Calculated properties

Formula & Space group & Case & Method & Remark & Result \\
\hline
Ca2Cu2Sn3 & Cmcm & - & r²SCAN & - & reflectance (450 nm) 51 %; reflectance (550 nm) 52 %; reflectance (633 nm) 49 %; reflectance (650 nm) 48 % \\
hexagonal intermetallic ScMnSn & P-62m, #189 & - & r²SCAN & - & electrons per atom (filled shells, Sn 5p) 3.6; band centre from the Fermi level (filled shells, Sn 5p) -2.91 eV \\
cubic lanthanum europium cobalt hydride (LaEuCoH$_6$) & F-43m, #216 & - & HSE & - & calculated gap of one spin 3.30 eV \\
monoclinic C$_6$H$_4$Cl$_8$N$_2$P$_4$ & P2$_1$/c, #14 & - & HSE & - & calculated band gap 4.27 eV \\
orthorhombic Sc$_2$GeS$_4$ & Pnma, #62 & - & r²SCAN & - & mean phonon frequency (Sc) 209 cm-1; mean phonon frequency (Ge) 104 cm-1; mean phonon frequency (S) 229 cm-1 \\
orthorhombic intermetallic TaNbNi & Fmmm, #69 & - & r²SCAN & - & density of states within about 0.4 eV of the Fermi level 0.914 states/eV per atom \\
tetragonal intermetallic Hf$_2$FeCu & P4/mmm, #123 & - & PBEsol+DMFT & - & largest lasting moment of a d shell in the paramagnet 0.364 μB; largest instantaneous moment of a d shell 1.705 μB; mass enhancement of the quasiparticles 1.228 \\
triclinic LiAg$_{16}$Hg$_6$RuSi$_8$O$_{32}$ & P1, #1 & - & r²SCAN & - & density 7.06 g/cm³; energy above competing phases 106 meV/atom; cohesive energy 4.17 eV/atom \\
YOs2Si2 & I4/mmm & - & r²SCAN & - & reflectance (450 nm) 37 %; reflectance (550 nm) 37 %; reflectance (633 nm) 41 %; reflectance (650 nm) 43 % \\
orthorhombic lanthanum iridium silicide (La$_2$IrSi$_3$) & Fmmm, #69 & - & r²SCAN & - & unscreened plasma energy of free electrons 1.95 eV; least unscreened plasma energy over polarisations 1.75 eV; lowest plasmon 14.27 eV; sunlight absorbed by an opaque piece 52 %; daylight through a 10 nm film 25 %; width of hyperbolic range 0.00 eV \\
SrNi2As & R-3m & - & GGA-PBEsol & - & shear modulus 35 GPa; Young's modulus 93 GPa \\
CsRu2As2 & I4/mmm & (001) surface & r²SCAN & - & work function 1.00 eV \\
monoclinic thallium promethium erbium selenide (Tl$_3$PmEr$_2$Se$_6$) & C2/m, #12 & - & r2SCAN+rVV10 & - & volume 28.6 Å³ per atom \\
monoclinic Pr$_2$AuP$_2$O & C2/m, #12 & - & r²SCAN & - & sunlight absorbed by an opaque piece 63 %; daylight through a 10 nm film 39 %; width of hyperbolic range 0.00 eV; mean interband ε2 from 800 to 2500 nm 5.9 \\
tetragonal magnesium nickel rhodium carbide (MgNiRh$_2$C) & P4/mmm, #123 & - & r²SCAN & metallic, and in good metals electrons carry most of the heat & bulk over shear modulus 2.16; longitudinal sound speed 6.46 km/s; transverse sound speed 3.46 km/s; mean sound speed 3.87 km/s; Debye temperature 498 K; minimum lattice thermal conductivity 1.4 W/(m K) \\
tetragonal intermetallic LaTiIr$_2$Zn & I-4m2, #119 & - & r²SCAN & - & volume 19.2 Å³ per atom \\
orthorhombic calcium mercury oxide (CaHg$_2$O$_2$) & Cmc2$_1$, #36 & - & r²SCAN & - & net moment 0.00 μB per atom \\
monoclinic magnesium cadmium mercury telluride (MgCd$_3$HgTe$_5$) & Cm, #8 & (010) facet, 4.6 Å film & GGA-PBEsol & - & calculated smallest direct gap 1.952 eV \\
orthorhombic nickel palladium germanide (NiPd$_3$Ge$_2$) & Ibam, #72 & - & r²SCAN & - & resistivity times mean free path along worst axis 37.7 ×10⁻¹⁶ Ω m² \\
Cd4Zn3HgSe4Te4 & Cm & - & GGA-PBEsol & - & mean distance from Zn to its 4 nearest neighbours 2.544 Å; mean distance from Hg to its 4 nearest neighbours 2.726 Å \\
trigonal cesium silver manganese bromide (Cs$_3$AgMn$_2$Br$_9$) & P-3m1, #164 & - & HSE & - & calculated band gap 0.00 eV \\
rhombohedral Bi$_2$GeSe$_4$ & R3m, #160 & - & r2SCAN+rVV10 & - & highest phonon frequency 203 cm-1; mean phonon frequency 108 cm-1; Debye temperature of the mean phonon frequency 207 K; widest phonon gap 0 cm-1; zero point energy 20.0 meV/atom; isochoric specific heat at 298 K 0.211 J/(g K) \\
monoclinic Ag$_2$CdSiTe$_3$S & Cm, #8 & gap: own, wavelength: 589, thickness: 500 & r2SCAN with independent particles and HSEsol's gap, at long wavelengths & - & long-wave refractive index by independent particles 2.841; long-wave birefringence by independent particles 0.135 \\
zinc-blende beryllium monosulfide & F-43m, #216 & - & DFT-LDA & - & static permittivity 7.2 \\
ThRh$_3$(110) (Pm-3m) on Bi$_2$O$_2$Te(103) (I4/mmm) & - & - & r2SCAN+rVV10 & this method failed a lab check: work of separation & work of separation 2.41 J/m² \\
monoclinic OsSbSe & P2$_1$/c, #14 & vacancy on the Sb sublattice & r2SCAN with HSE06 band edges & - & transition level above valence band (-1/-2) 1.18 eV; transition level below conduction band (-1/-2) 0.61 eV; transition level above valence band (-2/-3) 1.46 eV; transition level below conduction band (-2/-3) 0.33 eV \\
monoclinic iron vanadium selenide (FeV$_2$Se$_4$) & Cm, #8 & at 300 K & r²SCAN & - & median free path (heat carriers) 22 nm; median speed (heat carriers) 2.4 km/s; median lifetime (heat carriers) 8.3 ps \\
molybdenum(IV) telluride (MoTe$_2$) & - & Cr dopant on a Mo site in a sheet, 1 in 12 & r²SCAN & - & calculated widest gap near the Fermi level 0.905 eV; calculated gap between filled and empty levels 0.905 eV \\
orthorhombic magnesium iron indium oxide (MgFeInO$_4$) & Imma, #74 & - & r2SCAN+U & - & shear modulus 74.6 GPa; Young's modulus 195 GPa; Poisson ratio 0.31; density 5.32 g/cm³; hydrostatic bulk modulus 168 GPa; universal anisotropy index 0.15 \\
tetragonal iron aluminum boride (Fe$_2$AlB$_2$) & P4/mbm, #127 & double counting: fixed, kelvin: 600 & r2SCAN+DMFT at 600 K with a fixed double counting & - & magnetic ions' share of the states at the poorer edge of the gap by DMFT, taken as 0 if there is no gap or a wide band sets it 0.00 % \\
Ca2LaRuO6 & Pc & (10-1) surface, ending in O over O, O and Ca, from the bulk band edges & HSE & - & surface ionization energy 6.20 eV \\
hexagonal yttrium rhodium silicide (YRh$_2$Si) & P6$_3$/mmc, #194 & - & r²SCAN & - & plasma energy 3.1 eV; root mean square Fermi speed 0.49 ×10⁶ m/s; coupling weighted logarithmic mean phonon energy 15 meV; coupling weighted root mean square phonon energy 21 meV; lambda times mean square phonon energy 130 meV²; phonon energy below which half of lambda lies 15 meV \\